DFT (PBEsol) run on LaZnNiGe2 (I-4m2), In substituting for Zn, 1 in 5 finished: substitution energy = 0.83 eV